DFT results

Sc$_{4}$Pt$_{5}$Cu in #123; r2SCAN; hull distance 29 meV per atom; cohesive energy 5.98 eV/atom; total DOS at the Fermi energy 0.34 per eV per atom; unrenormalized Sommerfeld coefficient γ$_{0}$ 8.1 mJ/(mol K²); density 12.08 g/cm³; formation energy per atom including spin-orbit coupling -1.118 eV/atom
TiRuRh$_{2}$ in #123; r2SCAN; hull distance 80 meV per atom; cohesive energy 5.97 eV/atom; total DOS at the Fermi energy 1.10 per eV per atom; unrenormalized Sommerfeld coefficient γ$_{0}$ 10.40 mJ/(mol K²); density 10.55 g/cm³
YMg$_{30}$MnO$_{32}$ in #123; r2SCAN+U; hull distance 77 meV per atom; total DOS at the Fermi energy 0.10 per eV per atom; unrenormalized Sommerfeld coefficient γ$_{0}$ 14.7 mJ/(mol K²); density 3.73 g/cm³
CaPdZnSi$_{2}$ in #119; r2SCAN; hull distance 0.0 meV per atom; cohesive energy 4.01 eV/atom; total DOS at the Fermi energy 0.27 per eV per atom; unrenormalized Sommerfeld coefficient γ$_{0}$ 3.15 mJ/(mol K²); density 5.14 g/cm³
Nb$_{2}$MnIn in #123; r2SCAN; hull distance 109 meV per atom; cohesive energy 4.60 eV/atom; total DOS at the Fermi energy 0.52 per eV per atom; unrenormalized Sommerfeld coefficient γ$_{0}$ 4.92 mJ/(mol K²); density 8.19 g/cm³
Ag7SiF12 in R-3; r2SCAN; hull distance 69 meV per atom; cohesive energy 3.47 eV/atom; total DOS at the Fermi energy 0.23 per eV per atom; unrenormalized Sommerfeld coefficient γ$_{0}$ 11.0 mJ/(mol K²); density 5.79 g/cm³
Sc$_{4}$AuSnN in #63; r2SCAN; hull distance 85 meV per atom; cohesive energy 5.04 eV/atom; total DOS at the Fermi energy 0.55 per eV per atom; unrenormalized Sommerfeld coefficient γ$_{0}$ 9.10 mJ/(mol K²); density 6.19 g/cm³; formation energy per atom including spin-orbit coupling -1.115 eV/atom
BaNi$_{6}$B$_{4}$ in #164; r2SCAN; hull distance 59 meV per atom; cohesive energy 5.25 eV/atom; total DOS at the Fermi energy 0.51 per eV per atom; unrenormalized Sommerfeld coefficient γ$_{0}$ 13.3 mJ/(mol K²); density 6.53 g/cm³
Ti$_{2}$MoSn in #63; r2SCAN; hull distance 0.0 meV per atom; cohesive energy 4.94 eV/atom; total DOS at the Fermi energy 0.34 per eV per atom; unrenormalized Sommerfeld coefficient γ$_{0}$ 3.20 mJ/(mol K²); density 7.52 g/cm³; formation energy per atom including spin-orbit coupling -0.371 eV/atom
Bi$_{2}$MnF$_{11}$ in #15; r2SCAN+U; hull distance 34 meV per atom; total DOS at the Fermi energy 0.12 per eV per atom; unrenormalized Sommerfeld coefficient γ$_{0}$ 3.8 mJ/(mol K²); density 5.52 g/cm³; formation energy per atom including spin-orbit coupling -2.293 eV/atom
Ba$_{3}$Pt$_{2}$Sn$_{4}$ in #12; r2SCAN; hull distance 45 meV per atom; cohesive energy 4.22 eV/atom; total DOS at the Fermi energy 0.56 per eV per atom; unrenormalized Sommerfeld coefficient γ$_{0}$ 11.88 mJ/(mol K²); density 7.62 g/cm³; formation energy per atom including spin-orbit coupling -0.815 eV/atom
Ba2NiAgZn6 in Fm-3m; r2SCAN; hull distance 117 meV per atom; cohesive energy 2.19 eV/atom; total DOS at the Fermi energy 0.57 per eV per atom; unrenormalized Sommerfeld coefficient γ$_{0}$ 13.4 mJ/(mol K²); density 6.07 g/cm³
SrBi$_{2}$ScO$_{6}$ in #146; r2SCAN; hull distance 129 meV per atom; cohesive energy 4.92 eV/atom; total DOS at the Fermi energy 0.06 per eV per atom; unrenormalized Sommerfeld coefficient γ$_{0}$ 1.4 mJ/(mol K²); density 7.09 g/cm³; formation energy per atom including spin-orbit coupling -2.076 eV/atom
La2Ni3Zn in Fmmm; r2SCAN; hull distance 49 meV per atom; cohesive energy 4.16 eV/atom; total DOS at the Fermi energy 0.95 per eV per atom; unrenormalized Sommerfeld coefficient γ$_{0}$ 13.50 mJ/(mol K²); density 7.19 g/cm³
NbCoRu$_{2}$ in #38; r2SCAN; hull distance 112 meV per atom; cohesive energy 6.02 eV/atom; total DOS at the Fermi energy 1.12 per eV per atom; unrenormalized Sommerfeld coefficient γ$_{0}$ 10.60 mJ/(mol K²); density 10.56 g/cm³
Ca$_{2}$PtAs$_{2}$ in #12; r2SCAN; hull distance 78 meV per atom; cohesive energy 4.25 eV/atom; total DOS at the Fermi energy 0.31 per eV per atom; unrenormalized Sommerfeld coefficient γ$_{0}$ 3.60 mJ/(mol K²); density 6.27 g/cm³; formation energy per atom including spin-orbit coupling -1.115 eV/atom
ScRu$_{2}$In in #123; r2SCAN; hull distance 30 meV per atom; cohesive energy 5.11 eV/atom; total DOS at the Fermi energy 0.84 per eV per atom; unrenormalized Sommerfeld coefficient γ$_{0}$ 7.88 mJ/(mol K²); density 9.20 g/cm³
Mn$_{3}$ZnN in #11; r2SCAN; hull distance 29 meV per atom; cohesive energy 3.52 eV/atom; total DOS at the Fermi energy 0.57 per eV per atom; unrenormalized Sommerfeld coefficient γ$_{0}$ 6.70 mJ/(mol K²); density 6.57 g/cm³
MgFeGe$_{2}$ in #63; r2SCAN; hull distance 155 meV per atom; cohesive energy 3.54 eV/atom; total DOS at the Fermi energy 0.31 per eV per atom; unrenormalized Sommerfeld coefficient γ$_{0}$ 2.96 mJ/(mol K²); density 6.00 g/cm³
Sr$_{4}$InSi in #15; r2SCAN; hull distance 65 meV per atom; cohesive energy 2.76 eV/atom; total DOS at the Fermi energy 0.33 per eV per atom; unrenormalized Sommerfeld coefficient γ$_{0}$ 4.68 mJ/(mol K²); density 3.56 g/cm³
LaAuZn2Al in Imm2; r2SCAN; hull distance 28 meV per atom; cohesive energy 3.36 eV/atom; total DOS at the Fermi energy 0.52 per eV per atom; unrenormalized Sommerfeld coefficient γ$_{0}$ 6.15 mJ/(mol K²); density 8.09 g/cm³; formation energy per atom including spin-orbit coupling -0.597 eV/atom
CrFeB$_{2}$ in #26; r2SCAN; hull distance 13 meV per atom; cohesive energy 5.47 eV/atom; total DOS at the Fermi energy 0.42 per eV per atom; unrenormalized Sommerfeld coefficient γ$_{0}$ 4.00 mJ/(mol K²); density 6.44 g/cm³
ThCoBN in #129; r2SCAN; hull distance 0.0 meV per atom; cohesive energy 6.48 eV/atom; total DOS at the Fermi energy 0.36 per eV per atom; unrenormalized Sommerfeld coefficient γ$_{0}$ 3.36 mJ/(mol K²); density 10.6 g/cm³; formation energy per atom including spin-orbit coupling -1.070 eV/atom
Sc$_{4}$Al$_{3}$Si in #25; r2SCAN; hull distance 96 meV per atom; cohesive energy 4.45 eV/atom; total DOS at the Fermi energy 0.78 per eV per atom; unrenormalized Sommerfeld coefficient γ$_{0}$ 14.72 mJ/(mol K²); density 2.94 g/cm³